orthorhombic NaPRa (space group Pnma, no. 62) by the relaxation of a second structure type (r2SCAN) → DFT bandgap difference (half-Heusler minus original structure) -0.55 eV, volumetric change ΔV/V on adopting the C1_b (half-Heusler) structure 17.3 %
hexagonal InMgPt (space group P6<sub>3</sub>/mmc, no. 194) by the relaxation of a second structure type (r2SCAN) → DFT bandgap difference (half-Heusler minus original structure) 0.00 eV, volumetric change ΔV/V on adopting the C1_b (half-Heusler) structure 14.0 %
tetragonal AgNaSe (space group P4/nmm, no. 129) by the relaxation of a second structure type (r2SCAN) → DFT bandgap difference (half-Heusler minus original structure) -0.01 eV, volumetric change ΔV/V on adopting the C1_b (half-Heusler) structure 5.7 %